DFT results

Q: What does DFT-r2SCAN give for tetragonal GaInS₂ in I4/mcm?
A: The mean Bader basin volume (In) is 24.8 Å³, the mean Bader basin volume (Ga) is 12.4 Å³ and the mean Bader basin volume (S) is 28.3 Å³.

Q: What does DFT-r2SCAN give for rhombohedral AuPtYZn in R3m?
A: The mean Bader basin volume (Y) is 14.8 Å³, the mean Bader basin volume (Pt) is 24.7 Å³, the mean Bader basin volume (Au) is 24.8 Å³ and the mean Bader basin volume (Zn) is 13.6 Å³.

Task: estimate the r2SCAN+rVV10 result for triclinic C₂₆H₃₂Cd₂N₆O₁₂ in P-1.
Answer: mean Bader basin volume (N) 13.0 Å³, mean Bader basin volume (H) 5.0 Å³, mean Bader basin volume (Cd) 15.3 Å³, mean Bader basin volume (C) 8.8 Å³ and mean Bader basin volume (O) 16.9 Å³

Task: estimate the r2SCAN+rVV10 result for perovskite CaCl₃Cs.
Answer: mean Bader basin volume (Cs) 39.3 Å³, mean Bader basin volume (Ca) 12.6 Å³ and mean Bader basin volume (Cl) 34.2 Å³